According to r²SCAN, CeYCu<sub>2</sub>Si<sub>2</sub> in P-3m1, no. 164 has a volume of the unit cell (Z = 1) of 117.1 Å³.

At the r²SCAN level, (H<sub>3</sub>O)H<sub>2</sub>SO<sub>4</sub>(HSO<sub>4</sub>)·H<sub>2</sub>O in P1, no. 1 shows a volume of the unit cell of 211.2 Å³ and a number of formula units Z of 1.

According to SCAN, CuAu-type In<sub>0.5</sub>Ga<sub>0.5</sub>P has a unit-cell volume of 91.06 Å³ and a number of atoms in the cell of 4.

At the PBE+D3(BJ) level, Pt<sub>2</sub>S<sub>3</sub>Se in P3m1, no. 156 shows a cell volume of 107.2 Å³ and a number of formula units Z of 1.

According to vdW-DF3-opt2, Ag<sub>6</sub>CdGa in P4/mmm, no. 123 has a cell volume of 139.2 Å³ and a number of atoms in the cell of 8.

According to r²SCAN, K2Ba(O2)2 in Ibam has a volume of the conventional unit cell of 507.9 Å³ and a number of atoms in the cell of 28.

At the r²SCAN level, LuIrB<sub>4</sub> in Cmmm, no. 65 shows a volume of the conventional unit cell (Z = 4) of 238.6 Å³ and a volume per atom of 9.940 Å³.

At the N12 level, Ga<sub>4</sub>AlAsSb<sub>4</sub> in Cm, no. 8 shows a volume of the conventional unit cell of 548.3 Å³ and a number of formula units Z of 2.

According to GGA-PBEsol, MgLa<sub>2</sub>SnO<sub>6</sub> in R-3, no. 148 has a unit cell volume (hexagonal axes) of 382.9 Å³, a number of atoms in the cell of 30 and a volume per atom of 12.76 Å³.

At the r²SCAN level, Ni<sub>2</sub>PdSi<sub>4</sub> in R-3m, no. 166 shows a unit-cell volume (hexagonal axes) of 285.0 Å³, a number of formula units Z of 3 and a volume per atom of 13.57 Å³.

At the r²SCAN+rVV10 level, Ag<sub>18</sub>Bi<sub>5</sub>RhSe<sub>18</sub> in P1, no. 1 shows a conventional cell volume of 967.7 Å³ and a number of atoms in the cell of 42.

At the r²SCAN level, Sc<sub>2</sub>S<sub>3</sub> in Pnma, no. 62 shows a unit cell volume (Z = 4) of 367.4 Å³ and a volume per atom of 18.37 Å³.

At the SCAN level, PbVO3Cl in Pnma shows a unit-cell volume (Z = 4) of 381.6 Å³.

At the r²SCAN level, D022 NbGa<sub>3</sub> shows a cell volume V (Z = 2) of 125.4 Å³.

According to r²SCAN+D3(BJ), HfPtS<sub>4</sub> in C2/m, no. 12 has a volume of the conventional unit cell of 248.8 Å³ and a number of formula units Z of 2.

At the r²SCAN level, SrCaF<sub>4</sub> in P4/nmm, no. 129 shows a cell volume of 349.4 Å³ and a number of formula units Z of 4.

According to r²SCAN+U, Sr<sub>4</sub>Ca<sub>4</sub>Mn<sub>7</sub>TiO<sub>24</sub> in Cm, no. 8 has a volume of the conventional unit cell of 862.4 Å³ and a number of formula units Z of 2.

At the vdW-DF3-opt2 level, CaRhBe in P4/nmm shows a unit-cell volume (Z = 2) of 109.9 Å³.

At the rVV10 level, NbSeS in Cm shows a cell volume V (12 atoms) of 255.7 Å³.

According to r²SCAN, MnCoAl in P4/nmm, no. 129 has a unit cell volume of 68.67 Å³, a number of atoms in the cell of 6 and a volume per atom of 11.45 Å³.

According to r²SCAN, KBaMnH6 in F-43m has a cell volume (Z = 4) of 504.0 Å³.

According to r²SCAN, Y2MgCo5Ni4 in R3m has a volume of the unit cell (hexagonal axes) of 998.6 Å³, a number of atoms in the cell of 72 and a volume per atom of 13.87 Å³.

According to vdW-DF-cx, Re<sub>3</sub>B in Cmcm, no. 63 has a unit-cell volume (Z = 4) of 196.6 Å³ and a volume per atom of 12.29 Å³.

At the r²SCAN level, MgAgAs-type LuNiSb shows a unit cell volume of 242.3 Å³ and a number of atoms in the cell of 12.